PET-OMat-S (machine-learned potential) run on Ge3SiO8 [R-3] finished: orientation-averaged phonon thermal conductivity at room temperature = 11.88 W/mK, κ_ph(300 K) perpendicular to the c axis = 12.22 W/mK, κ_L along the c axis at room temperature = 11.21 W/mK, κ_l,avg (300 K, no isotope scattering) = 12.20 W/mK